Task: estimate the PBEsol result for hexagonal TiSiC₂ (P6₃mc) (+1.5% uniaxial strain along [11-20], other dimensions held) (remark: doubtful).
Answer: CBM effective mass 0.67 mₑ

Task: estimate the r²SCAN + spin-orbit coupling result for monoclinic ThZrF₈ (P2₁/c).
Answer: hole-band spin splitting 0.00 meV, linear spin-splitting coefficient for holes 0.00 eV Å, conduction band spin-splitting energy 0.00 meV and k-linear conduction-band spin-splitting coefficient 0.00 eV Å

Q: What does MACE-MPA-0 (machine-learned potential) give for a B-on-Zn substitution (4-fold site) in orthorhombic Zn₂HfO₄ (Imma) (1 in 8)?
A: The substitution energy is 1.3 eV.

Q: What does r²SCAN give for trigonal NaCaDyF₆ (P3)?
A: The electric field gradient V_zz at Na is 1.52 ×10²¹ V/m², the η_Q(Na) is 0.00, the magnitude of C_Q(Na) is 3.82 MHz, the highest Na NQR frequency is 1.91 MHz, the electric field gradient V_zz at Ca is -0.38 ×10²¹ V/m² and the η_Q(Ca) is 0.00.

Task: estimate the r²SCAN result for rhombohedral NaGeCl₃ (R3c).
Answer: lowest optical phonon frequency at Γ (imaginary shown as negative) 36.09 cm-1, average high-frequency dielectric constant 2.712, n_∞ (orientational average) 1.647 and Δn (n_e − n_o) -0.029

Task: estimate the rVV10 result for Hf₂SnC MAX phase (P6₃/mmc).
Answer: enthalpy of formation -0.7 eV atom⁻¹

Task: estimate the r²SCAN result for La6FePd2 (P21/c).
Answer: on-site magnetic moment m_Fe 0.52 μB

Task: estimate the SevenNet-0 (machine-learned potential) result for trigonal InAl₂As₂Bi (P3m1).
Answer: modulus of rigidity (Hill average) 15.70 GPa, VRH Young's modulus 42.41 GPa, elastic tensor component C11 71.10 GPa, elastic tensor component C12 35.95 GPa, elastic tensor component C13 34.45 GPa and elastic tensor component C33 72.69 GPa

Q: What does HSE06 give for tetragonal ScAu₄ (I4/m) (+1.6% uniaxial strain along [110])?
A: The calculated band gap is 0.0 eV.

Q: What does r²SCAN give for orthorhombic Pd₅Au₆Bi (Immm)?
A: The occupation n_6p per Bi atom is 3.1 and the Bi 6p-band center vs. E_F (occupied states) is -4.45 eV.

Task: estimate the r²SCAN result for trigonal Hf₆In₂N (P-3m1).
Answer: volume 20 Å³ per atom

Q: What does r²SCAN give for tetragonal ScCuIn₅ (P4/mmm)?
A: The imaginary part of the dielectric constant due to interband transitions at 3 eV is 16 and the imaginary part of the dielectric constant due to interband transitions at 5 eV is 3.9.